First-principles data

crystal & symmetry & theory & result \\
\hline
tetragonal Rb2Ca2H4ClF & I4/mmm, no. 139 & r2SCAN & ρ 2.533 g/cm^3; average nearest-neighbor distance 2.495 Å; a-axis lattice constant 6.407 Å; length of lattice vector c 9.888 Å; average of the 5 shortest interatomic distances from the Ca site 2.271 Å \\
cubic Cu6BiPS8 & F-43m, no. 216 & r2SCAN & ρ 4.849 g/cm^3; average nearest-neighbor distance 2.232 Å; a-axis lattice constant 10.63 Å; mean nearest-neighbour (NN) distance of bismuth for a coordination number of 4 2.519 Å; mean nearest-neighbour (NN) distance of phosphorus for a coordination number of 4 2.164 Å \\